Simulation summary

Task: estimate the r2SCAN+rVV10, against HSE06's band edges result for a lithium-on-magnesium substitution in Mg2ZnCrN4 (space group I-42m).
Answer: acceptor ionisation energy (EA − EV) 0.35 eV and deepest defect level measured from the nearest band edge 0.35 eV

Task: estimate the r2SCAN, against HSE06's band edges result for a manganese-on-titanium substitution in K2NiF4-type strontium orthotitanate.
Answer: acceptor ionisation energy (EA − EV) 3.02 eV

Task: estimate the r2SCAN+rVV10, against HSE06's band edges result for a gold-on-zinc substitution in ordered Mg0.4Cd0.2Zn0.4Te (space group I-4m2).
Answer: acceptor ionisation energy (EA − EV) 0.76 eV and deepest defect level measured from the nearest band edge 0.76 eV

Task: estimate the r2SCAN+rVV10, against HSE06's band edges result for a tin-on-bismuth substitution in anti-Ruddlesden–Popper Ca4Bi2O.
Answer: acceptor ionisation energy (EA − EV) 0.04 eV and deepest defect level measured from the nearest band edge 0.04 eV

Task: estimate the r2SCAN+rVV10, against HSE06's band edges result for a titanium-on-silicon substitution in SiSeS (space group P21/c).
Answer: acceptor ionisation energy (EA − EV) 2.66 eV and deepest defect level measured from the nearest band edge 1.03 eV

Task: estimate the r2SCAN, against HSE06's band edges result for an indium-on-silicon substitution in α-silicon nitride.
Answer: acceptor ionisation energy (EA − EV) 1.00 eV, deepest defect level measured from the nearest band edge 1.00 eV, defect emission peak energy 4.34 eV and classical energy barrier to non-radiative capture at the defect 5.91 eV

Q: What does r2SCAN, against HSE06's band edges give for K on Pb's site in Pb3TiO5 (space group P21)?
A: The acceptor ionisation energy (EA − EV) is 0.64 eV, the deepest defect level measured from the nearest band edge is 0.64 eV, the defect emission peak energy is 2.13 eV and the classical energy barrier to non-radiative capture at the defect is 1.45 eV.

Task: estimate the r2SCAN, against HSE06's band edges result for a nitrogen-on-oxygen substitution in zinc-blende ZnO.
Answer: acceptor ionisation energy (EA − EV) 1.61 eV and deepest defect level measured from the nearest band edge 0.79 eV

Q: What does a hydrogen-like model (on r2SCAN+rVV10's band mass) give for a lutetium-on-zirconium substitution in 1T-zirconium disulfide (remark: a hydrogen-like estimate)?
A: The acceptor ionisation energy (EA − EV) is 0.02 eV and the deepest defect level measured from the nearest band edge is 0.02 eV.